[r²SCAN+rVV10] RbTeS₃ [P1̄]: C11 = 34.3 GPa, C12 = 6.0 GPa, C13 = 10.9 GPa, C22 = 16.2 GPa, C23 = 11.2 GPa, C33 = 47.1 GPa
[DFT-r2SCAN] Sr3Cu2Sn7 [Cmmm]: C44 = 24.5 GPa, C55 = 31.3 GPa, C66 = 32.0 GPa
[r²SCAN+rVV10] C₉H₁₄Br₅Cu₂N [P1̄]: C44 = 6.7 GPa, C55 = 4.8 GPa, C66 = 5.6 GPa, C14 = 1.5 GPa, C15 = -2.4 GPa, C16 = -3.7 GPa
[DFT-r2SCAN] Co₂NbIn [Fm3̄m]: C11 = 271 GPa, C12 = 138 GPa, C44 = 116 GPa
[DFT-r2SCAN] ZnS [P3m1]: C11 = 129 GPa, C12 = 59.8 GPa, C13 = 45.2 GPa, C33 = 149 GPa, C44 = 30.2 GPa, C14 = 0.0 GPa
[DFT-r2SCAN] Ba8IrPt2Ag [P2/m]: C46 = 1.0 GPa
[r²SCAN+U+rVV10] CoTa₂F₁₂ [P1̄]: C44 = 19.8 GPa, C55 = 22.4 GPa, C66 = 16.4 GPa, C14 = -4.2 GPa, C15 = -2.5 GPa, C16 = 1.5 GPa
[DFT-r2SCAN] ScPd₄Ag [C2/m]: C46 = 0.2 GPa
[DFT-r2SCAN] thermessaite (K₂Al(SO₄)F₃): C11 = 58.9 GPa, C12 = 27.8 GPa, C13 = 16.0 GPa, C22 = 60.0 GPa, C23 = 14.7 GPa, C33 = 102 GPa
[r²SCAN+rVV10] NaFeS2 [C2/m] (remark: elastically unstable): C11 = 42.2 GPa, C12 = 7.9 GPa, C13 = 13.9 GPa, C22 = 71.6 GPa, C23 = 8.8 GPa, C33 = 30.2 GPa
[DFT-r2SCAN] TmMn12 [I-4m2]: C11 = 177 GPa, C12 = -1.1 GPa, C13 = 30.6 GPa, C33 = 136 GPa, C44 = 67.3 GPa, C66 = 43.1 GPa
[DFT-r2SCAN] CuAuZn6 [P-1]: C45 = 6.4 GPa, C46 = 5.8 GPa, C56 = 4.2 GPa
[DFT-r2SCAN] Zr2Ni9Zn [P4/mmm]: C11 = 273 GPa, C12 = 139 GPa, C13 = 153 GPa, C33 = 254 GPa, C44 = 111 GPa, C66 = 103 GPa
[r²SCAN+rVV10] La₈Sn₃Sb₃ [C2]: C46 = 0.2 GPa
[DFT-r2SCAN] AgCuSe₂ [C2/m]: C46 = -3.0 GPa
[DFT-r2SCAN] Au₃Zn₂ [Fdd2]: C44 = 44.0 GPa, C55 = 41.8 GPa, C66 = 22.9 GPa